When Ga6As3PSb2 (space group P1) is calculated with DFT (PBEsol), the volume of the conventional unit cell (12 atoms) is 288.2 Å³.
When NbMoSSe3 (space group P3m1) is calculated with HSE06+D3(BJ), the unit cell volume is 114.1 Å³ and the number of formula units Z is 1.
When ordered Sc3Al0.5Ga0.5O (space group Fmmm) is calculated with BEEF-vdW, the unit cell volume (40 atoms) is 689.4 Å³.
We ran r2SCAN meta-GGA on CsTi24Ta6Ga9C18O6 (space group P-62m) and found that its conventional cell volume (64 atoms) is 847.4 Å³.
We ran PET-OMat-S (machine-learned potential) on A15 Nb3Ga and found that its conventional cell volume (Z = 2) is 140.0 Å³.
When TaOF2 (space group P4/mmm) is calculated with PET-OMat-S (machine-learned potential), the unit cell volume (4 atoms) is 66.27 Å³.
We ran r2SCAN meta-GGA on Ga2BiSb (gallium bismuth antimonide) (space group I-42d) and found that its unit cell volume (Z = 4) is 486.2 Å³.
We ran DFT (PBE) on ruthenium (space group Fm-3m) and found that its cell volume V (4 atoms) is 55.33 Å³ and its volume per atom is 13.83 Å³.